Computed values

MnLa2BaS5 in I4/mcm, (101) surface plane, top layer half a plane of S, then S and La
functional: r²SCAN
mean of the two principal surface stresses (tension positive): 0.1 N/m

AgAlO2 in P63/mmc, holes
functional: PBEsol on HSE06 bands
high-energy cut-off of the phonon spectrum: 97 meV

Os2IrAl4 in I4/mmm
functional: r²SCAN
mean atomic volume: 13.6 Å³/atom

K2MgCl2I2 in I4/mmm
functional: LDA
mean atomic volume: 29.2 Å³/atom

Ge3O4 in Pbam, at 600 K
functional: r²SCAN
a-axis phonon thermal conductivity κph: 3.5 W/(m K)
lattice contribution to the b-axis thermal conductivity: 2.2 W/(m K)
c-axis phonon thermal conductivity kph: 9.6 W/(m K)

a-(In2O3)0.389(SnO2)0.361(SiO2)0.25
functional: r2SCAN+rVV10
remark: a learned potential made the glass; this method failed its lab check; its conductivities tend to be low
Allen-Feldman thermal conductivity at 300 K: 0.700 W/(m K)
thermal diffusivity D at T = 300 K: 0.296 mm²/s

C in Fd-3m, Se_C defect
functional: HSE06
ZPL (h⁺ capture at q = +1): 2.90 eV
relaxation energy E_rel (hole capture, initial charge +1): 0.68 eV
mean phonon energy of the q → q + 1 hole-capture transition with q = +1: 91 meV
lower bound to the Huang-Rhys S factor for hole capture at a centre in charge state +1: 7.5
classical hole capture barrier from the configuration coordinate diagram (initial charge +1): 1.80 eV
peak photon energy emitted if hole capture by the +1 charge state is radiative: 2.22 eV

palmierite-type V2Sr3O8, -1.5% biaxial strain in the (0001) plane
functional: PBEsol
remark: doubtful
reciprocal of the direction-averaged inverse hole effective mass: 1.890 m_e